First-principles data

| crystal | space group | theory | net spin moment [Bohr magnetons per atom] |
|---|---|---|---|
| BaCaTiF7 | P21/c | r2SCAN+U | 0.10 |